Calculated properties

Compound, Space group, System, Theory, Remark, Result
FePt5, P-62m, -, r2SCAN+rVV10, -, mean density of states in a window of roughly ±0.4 eV centred on EF 0.853 states/eV per atom; spin polarisation near the Fermi level -19.05 %; highest spin moment of any atom 3.545 Bohr magnetons
Zr4SnC2Sb, P-6m2, "neutral Zr vacancy (site 1 of 2), 32-atom cell", PBEsol, -, mean density of states in a window of roughly ±0.4 eV centred on EF 0.387 states/eV per atom
BaRhAl6, P4/mmm, -, rVV10, -, mean density of states in a window of roughly ±0.4 eV centred on EF 0.384 states/eV per atom
MgSc2Ni, P4/mmm, "Zn substituting for Mg, 1 in 8", HSE06, -, mean density of states in a window of roughly ±0.4 eV centred on EF 0.534 states/eV per atom
Ti6Rh2MnCo3, I4mm, -, PBEsol, -, mean density of states in a window of roughly ±0.4 eV centred on EF 0.980 states/eV per atom; spin polarisation near the Fermi level 8.30 %; polycrystalline shear modulus in the Voigt-Reuss-Hill approximation 60.70 GPa; Young's modulus E in the Hill approximation 164.7 GPa; highest zone-center phonon frequency of the computed cell 303.7 cm-1; highest spin moment of any atom 0.844 Bohr magnetons
Ba6NiAu, P-31c, -, vdW-DF2, -, mean density of states in a window of roughly ±0.4 eV centred on EF 0.716 states/eV per atom
HfZr6In, Amm2, -, r2SCAN, -, mean density of states in a window of roughly ±0.4 eV centred on EF 1.156 states/eV per atom
Co6Hf2ZrSi6, C2/m, -, r2SCAN, -, mean density of states in a window of roughly ±0.4 eV centred on EF 0.482 states/eV per atom
Ca2PdAu, Cmmm, -, HSE06, -, mean density of states in a window of roughly ±0.4 eV centred on EF 0.378 states/eV per atom; polycrystalline shear modulus in the Voigt-Reuss-Hill approximation 23.34 GPa; Young's modulus E in the Hill approximation 60.71 GPa; elastic stiffness coefficient c11 82.25 GPa; elastic stiffness coefficient c12 39.10 GPa; elastic stiffness coefficient c13 33.47 GPa
Sr2PdNi3As4, P-4m2, "neutral As_i, supercell of 30 atoms", PBEsol, -, mean density of states in a window of roughly ±0.4 eV centred on EF 0.452 states/eV per atom
Be3RuTi4, Im-3m, -, r2SCAN, -, mean density of states in a window of roughly ±0.4 eV centred on EF 0.436 states/eV per atom
LaAuCuGaSn, Pma2, 2/2 superlattice, PBEsol, doubtful, mean density of states in a window of roughly ±0.4 eV centred on EF 0.431 states/eV per atom
Zr4AlC2Sb, P-6m2, "neutral Vac_Zr (site 2 of 2), supercell of 32 atoms", MVS, -, mean density of states in a window of roughly ±0.4 eV centred on EF 0.454 states/eV per atom
hexagonal Sb2Te, P-3m1, "Se_Te (6-fold site), 1/12 substitution", r2SCAN+D3(BJ), doubtful, mean density of states in a window of roughly ±0.4 eV centred on EF 0.141 states/eV per atom
D022 TaAl3, I4/mmm, "Ti substituting for Al (site 1 of 2), 2.08% Ti", r2SCAN+SOC, -, mean density of states in a window of roughly ±0.4 eV centred on EF 0.198 states/eV per atom
D03-ordered Fe3Al, -, "Pd_Al, 1/8 substitution", PBEsol, -, mean density of states in a window of roughly ±0.4 eV centred on EF 1.014 states/eV per atom; spin polarisation near the Fermi level -29.00 %; net magnetic moment of the simulation cell (spin only) 48.91 Bohr magnetons; highest spin moment of any atom 2.347 Bohr magnetons
SrPbAl2O6, Fm-3m, -, PBEsol, -, mean density of states in a window of roughly ±0.4 eV centred on EF 0.611 states/eV per atom; polycrystalline shear modulus in the Voigt-Reuss-Hill approximation 79.93 GPa; Young's modulus E in the Hill approximation 205.3 GPa; highest zone-center phonon frequency of the computed cell 737.8 cm-1; Poisson's ratio (Voigt–Reuss–Hill average) 0.284; longitudinal sound velocity vl (polycrystalline) 6.210 km s⁻¹
Nb3Fe3Ni3InGa2, Imm2, -, PBEsol, -, mean density of states in a window of roughly ±0.4 eV centred on EF 0.717 states/eV per atom; spin polarisation near the Fermi level -2.17 %; polycrystalline shear modulus in the Voigt-Reuss-Hill approximation 61.23 GPa; Young's modulus E in the Hill approximation 166.2 GPa; highest zone-center phonon frequency of the computed cell 245.7 cm-1; highest spin moment of any atom 1.208 Bohr magnetons
ZrTiW4Mo6, C2/m, -, HSE06, -, mean density of states in a window of roughly ±0.4 eV centred on EF 0.503 states/eV per atom
La2ScZn3Ga4, C222, "Ag substituting for Zn (4-fold site), 1 in 9", HSE06, -, mean density of states in a window of roughly ±0.4 eV centred on EF 0.334 states/eV per atom
Nb10CuAg, Cmmm, 1 + 1 superlattice, WC, -, mean density of states in a window of roughly ±0.4 eV centred on EF 1.010 states/eV per atom
Ir2Al8Ge, C2/m, "Sn_Al (15-fold site), 6.25% Sn doping", PBEsol, -, mean density of states in a window of roughly ±0.4 eV centred on EF 0.224 states/eV per atom
Ag3AlF8, C222, under uniaxial strain of +1% in the [100] direction, r2SCAN, -, mean density of states in a window of roughly ±0.4 eV centred on EF 0.484 states/eV per atom; strain energy per atom 0.005 meV per atom; axial stress under uniaxial loading (tensile positive) 0.282 GPa
Al2Nb2C3, C2/m, -, PBEsol, -, mean density of states in a window of roughly ±0.4 eV centred on EF 0.372 states/eV per atom; polycrystalline shear modulus in the Voigt-Reuss-Hill approximation 90.01 GPa; Young's modulus E in the Hill approximation 233.5 GPa; highest zone-center phonon frequency of the computed cell 698.4 cm-1; Poisson's ratio (Voigt–Reuss–Hill average) 0.297; longitudinal sound velocity vl (polycrystalline) 7.418 km s⁻¹
Sn2C11Si, R3m, -, PBEsol, doubtful, mean density of states in a window of roughly ±0.4 eV centred on EF 0.074 states/eV per atom
Pd10Au2SeS, I4/mmm, "+2% uniaxial strain along [001], other dimensions held", vdW-DF2, -, mean density of states in a window of roughly ±0.4 eV centred on EF 0.656 states/eV per atom
ScCrO4, I41/amd, -, r2SCAN, -, mean density of states in a window of roughly ±0.4 eV centred on EF 0.313 states/eV per atom; spin polarisation near the Fermi level 99.55 %; highest spin moment of any atom 0.866 Bohr magnetons
Y3TiFe8, Cm, "Ni substituting for Fe (site 2 of 4), 1 in 24", r2SCAN, doubtful, mean density of states in a window of roughly ±0.4 eV centred on EF 0.575 states/eV per atom; spin polarisation near the Fermi level -43.65 %; net magnetic moment of the simulation cell (spin only) 41.42 Bohr magnetons; highest spin moment of any atom 2.668 Bohr magnetons
Ca2HfPt7P3, I-4m2, -, MVS, -, mean density of states in a window of roughly ±0.4 eV centred on EF 0.299 states/eV per atom
Ti3Mo, Imma, -, PBEsol, -, mean density of states in a window of roughly ±0.4 eV centred on EF 1.514 states/eV per atom
SiCoGe, Pnma, -, PBEsol, -, mean density of states in a window of roughly ±0.4 eV centred on EF 0.585 states/eV per atom
In3S4, Fd-3m, ε_biax = +1% in the (001) plane, PBEsol, -, mean density of states in a window of roughly ±0.4 eV centred on EF 0.328 states/eV per atom; average in-plane stress (tensile positive) 0.451 GPa